{"formula": "Au2InGa2", "sg": "P63/mmc", "xc": "DFT (r2SCAN)", "abs. cross section per particle volume (small sphere in water, 400–700 nm) [μm²/μm³]": 9.1, "abs. cross section per particle volume (small sphere in water, 700–1350 nm) [μm²/μm³]": 3.9}
{"formula": "tungsten(VI) iodide (WI₆)", "sg": "P3̄1m", "xc": "r2SCAN+rVV10", "shortest W–I distance [angstrom]": 2.69}
{"formula": "Se6 Ta1 Te2 W3", "sg": "P6̄m2", "case": "niobium-on-tungsten substitution (next to 3 Se and 3 Te), 1 in 9", "xc": "DFT (r2SCAN)", "remark": "doubtful: it includes the strain energy of another functional's geometry", "substitutional energy [eV]": -1.11}
{"formula": "Au1 Ho1 Pb1", "sg": "F4̄3m", "case": "(110)-oriented surface, 4.8 Å film", "xc": "DFT-PBEsol", "density of states within about 0.2 eV of the Fermi energy [states/eV per atom]": 1.836, "near-EF spin polarization [%]": -58.81, "largest on-site spin moment [Bohr magnetons]": 3.478}
{"formula": "phosphoryl nitride (PON)", "sg": "P1", "xc": "DFT (r2SCAN)", "total magnetic moment per atom [μB/atom]": 0.00}
{"formula": "BiI3", "sg": "P-31m", "case": "Mg on Bi's site, in equilibrium with the phases into which the crystal would decompose", "xc": "r2SCAN+rVV10 with HSE06 band edges", "remark": "further charges may be stable", "formation energy ΔEf with the Fermi level at the center of the bandgap [eV]": 0.57}
{"formula": "N20 Na5 Ta12", "sg": "C2/m", "case": "(101)-oriented surface", "xc": "DFT (r2SCAN)", "surface energy [J/m2]": 1.05}
{"formula": "KMgBiBr6", "sg": "P312", "xc": "DFT-PBEsol", "remark": "without LO-TO splitting", "top zone-centre optical mode [cm-1]": 240}
{"formula": "Ag1 Cu2 O4 Pt1", "sg": "Pnnm", "xc": "DFT (r2SCAN)", "largest atomic magnetic moment [Bohr magnetons]": 0.54, "saturation magnetization [T]": 0.00, "absolute spin polarisation at the Fermi level [%]": 0.00, "FM stabilisation energy against the most favourable competing order [meV per magnetic atom]": -39}
{"formula": "Ag1 Al1 Ge1 Se4", "sg": "I4̄", "case": "at 300 K", "xc": "r2SCAN+rVV10", "lattice thermal conductivity (kL) [W/(m·K)]": 2.2, "κ_lat without phonon-isotope scattering [W/(m·K)]": 2.2, "lattice thermal conductivity κL for 100 nm grains [W/(m·K)]": 1.3, "lattice thermal diffusivity αL [mm²/s]": 1.4, "constant-volume heat capacity [MJ/(m³ K)]": 1.55, "heat-capacity-weighted phonon–phonon linewidth in per cent of frequency": 1.9}
{"formula": "In5 Te8 Zn1", "sg": "C2", "case": "neutral vacancy on the tellurium sublattice (site 2 of 4), 28-atom cell", "xc": "DFT-PBEsol", "density of states within about 0.4 eV of the Fermi energy [states/eV per atom]": 0.097}
{"formula": "Co1 Ru1 Zn6", "sg": "Pmm2", "xc": "hybrid DFT (HSE06)", "theoretical band-gap energy [eV]": 0.00}